First-principles data

formula, space group, theory, result
strontium calcium uranium oxide SrCaU₂O₈, R3̄m, DFT (r2SCAN), "unit cell volume (hexagonal axes, 144 atoms) 1905 Å³"
niobium mercury aluminum carbide Nb₄HgAlC₂, Amm2, DFT (PBEsol), unit cell volume (16 atoms) 238.3 Å³; volume per atom 14.89 Å³
Cs₂CaBr₃Cl, Immm, r2SCAN+rVV10, unit-cell volume 538.4 Å³; number of atoms in the cell 14
barium platinum silicide BaPtSi₃, I4mm, rMS-RPBEl, unit cell volume (10 atoms) 195.4 Å³; volume per atom 19.54 Å³
Ag₂BiGeO₅, P2₁/c, r2SCAN+rVV10, unit cell volume 589.7 Å³; number of atoms in the cell 36
intermetallic Mg₂ZrAu, C2/m, DFT (r2SCAN), volume of the unit cell (16 atoms) 330.9 Å³; volume per atom 20.68 Å³
WOCl₄, I4, r2SCAN+D4, unit cell volume (Z = 2) 285.7 Å³
intermetallic TaMoCo₅Pt, Amm2, DFT (PBEsol), unit cell volume (16 atoms) 192.7 Å³
CaMg₄Sb₂Te₂, P3̄m1, optB86b-vdW, unit-cell volume 247.7 Å³; number of atoms in the cell 9
potassium scandium indium telluride KSc₂InTe₄, C2/m, r2SCAN+rVV10, conventional cell volume 498.4 Å³; number of formula units Z 2
intermetallic Pd₃Cu, Pm3̄m, r2SCAN+SOC, unit cell volume 56.55 Å³; number of formula units Z 1
pyrite-type SiN₂, -, r2SCAN+rVV10, volume of the conventional unit cell (Z = 4) 87.24 Å³; volume per atom 7.270 Å³
cubic perovskite KMgF₃, -, PET-OMat-S+D3(BJ) (machine-learned potential), conventional cell volume (Z = 1) 64.75 Å³; volume per atom 12.95 Å³
magnesium tantalum sulfide MgTa₂S₄, Pnnm, DFT (PBEsol), volume of the unit cell (14 atoms) 245.4 Å³; volume per atom 17.53 Å³
strontium zinc sulfide Sr₃ZnS₄, P4/mmm, DFT (PBEsol), volume of the conventional unit cell 195.6 Å³; number of atoms in the cell 8
sodium silver sulfide NaAg₃S₂, R3̄m, DFT (r2SCAN), volume of the unit cell (hexagonal axes) 382.7 Å³; number of atoms in the cell 18
intermetallic TiMo₆, Fmmm, DFT (r2SCAN), cell volume (28 atoms) 438.9 Å³
Ba₃OsON₄, P6₃mc, DFT (r2SCAN), cell volume V 341.8 Å³; number of atoms in the cell 18
ZrNbCN, P4/mmm, LAK, unit cell volume 48.42 Å³; number of formula units Z 1
scandium silver selenide ScAgSe₂, P3̄m1, DFT (LDA), cell volume 80.22 Å³; number of formula units Z 1
TaNb₄CN₄, P3m1, DFT (PBE), unit cell volume 110.5 Å³; number of atoms in the cell 10
CdAl2SeTe3, P1, DFT (LDA), volume of the unit cell 205.0 Å³; number of formula units Z 1; volume per atom 29.29 Å³
Yb, Fm-3m, DFT (r2SCAN), unit-cell volume (4 atoms) 140.5 Å³
cobalt silicide Co₂Si, P6̄2m, hybrid DFT (HSE06), unit cell volume (9 atoms) 101.0 Å³